Computed values

BaF₈Mg₂Sr (I-4); r²SCAN; isochoric heat capacity (50 K) 65 J/(mol K); isochoric heat capacity (100 K) 144 J/(mol K); isochoric heat capacity (200 K) 226 J/(mol K); isochoric heat capacity (298 K) 258 J/(mol K); isochoric heat capacity (600 K) 288 J/(mol K); isochoric heat capacity (1000 K) 295 J/(mol K)
FGeSr (R-3m); r²SCAN; isochoric heat capacity (50 K) 19.8 J/(mol K); isochoric heat capacity (100 K) 45.9 J/(mol K); isochoric heat capacity (200 K) 65.1 J/(mol K); isochoric heat capacity (298 K) 70.2 J/(mol K); isochoric heat capacity (600 K) 73.5 J/(mol K); isochoric heat capacity (1000 K) 74.4 J/(mol K)
Ac₂O₃ (P-3m1); r²SCAN; isochoric heat capacity (50 K) 31.0 J/(mol K); isochoric heat capacity (100 K) 62.5 J/(mol K); isochoric heat capacity (200 K) 96.5 J/(mol K); isochoric heat capacity (298 K) 109.5 J/(mol K); isochoric heat capacity (600 K) 120.5 J/(mol K); isochoric heat capacity (1000 K) 123.0 J/(mol K)
Ag₂Y (I4/mmm); r²SCAN; isochoric heat capacity (50 K) 37.8 J/(mol K); isochoric heat capacity (100 K) 60.9 J/(mol K); isochoric heat capacity (200 K) 70.8 J/(mol K); isochoric heat capacity (298 K) 72.9 J/(mol K); isochoric heat capacity (600 K) 74.4 J/(mol K); isochoric heat capacity (1000 K) 74.7 J/(mol K)